Simulation summary

Formula  Space group  Method  Result
tetragonal F6HgKLiRb  #119  PBEsol  conventional cell volume (20 atoms) 296.4 Å³; volume per atom 14.82 Å³
Mo3S4Te2  Cm  vdW-DF2  conventional cell volume 414.1 Å³; number of atoms in the cell 18; volume per atom 23.00 Å³
Ca2Rh3Cd  R-3m  r2SCAN+D3(BJ)  conventional cell volume (hexagonal axes, 18 atoms) 334.3 Å³
orthorhombic NbSi6TaW  #42  r²SCAN  conventional cell volume 509.8 Å³; number of atoms in the cell 36; volume per atom 14.16 Å³
tetragonal Ir3Y2Zr  #123  PET-MAD-S 1.6 (machine-learned potential)  conventional cell volume (Z = 1) 116.3 Å³
Fe3Al5  P4/mmm  r²SCAN  conventional cell volume 99.84 Å³; number of formula units Z 1; volume per atom 12.48 Å³
cubic SiZr  #221  r²SCAN  conventional cell volume 36.37 Å³; number of formula units Z 1
orthorhombic Pb4S3SeSnTe  #44  PET-MAD-S 1.6 (machine-learned potential)  conventional cell volume (20 atoms) 572.3 Å³
tetragonal Ba2O6SnZr  #123  PBE  conventional cell volume 148.3 Å³; number of atoms in the cell 10; volume per atom 14.83 Å³
tetragonal CoGa2Ru  #123  PBEsol  conventional cell volume (Z = 1) 50.03 Å³; volume per atom 12.51 Å³
PbZnS2  Pmn21  r²SCAN  conventional cell volume 202.3 Å³; number of atoms in the cell 8
orthorhombic FeGaSi2  #63  r²SCAN  conventional cell volume (16 atoms) 208.7 Å³
NaMoO2  P-1  r2SCAN+U  conventional cell volume 169.0 Å³; number of formula units Z 4
orthorhombic AcFe2O8Sr3  #38  r2SCAN+U  conventional cell volume (28 atoms) 383.0 Å³; volume per atom 13.68 Å³
trigonal Al2Se3  #156  r2SCAN+rVV10  conventional cell volume (5 atoms) 114.7 Å³; volume per atom 22.94 Å³
hexagonal N2TiW  #187  r²SCAN  conventional cell volume 39.60 Å³; number of atoms in the cell 4; volume per atom 9.900 Å³
Yb2Ni12P7  P-6  r²SCAN  conventional cell volume (Z = 1) 253.7 Å³
Nb3Ni20Be6  Fm-3m  r²SCAN  conventional cell volume (116 atoms) 1218 Å³
antiperovskite AlLa3N  -  r2SCAN+rVV10  conventional cell volume (5 atoms) 131.3 Å³
tetragonal RuTi2  #139  r²SCAN  conventional cell volume (6 atoms) 91.02 Å³; volume per atom 15.17 Å³
orthorhombic HfSi4Ti2V  #47  PET-OMat-S (machine-learned potential)  conventional cell volume 120.2 Å³; number of atoms in the cell 8
Cu7Al  R-3m  PET-MAD-S 1.6 (machine-learned potential)  conventional cell volume (hexagonal axes, Z = 3) 286.8 Å³
monoclinic ordered Sn0.5Si0.5HfO4  #10  MACE-MPA-0 (machine-learned potential)  conventional cell volume 137.3 Å³; number of atoms in the cell 12
tetragonal Sr4Zn  #87  vdW-DF3-opt1  conventional cell volume (Z = 2) 408.5 Å³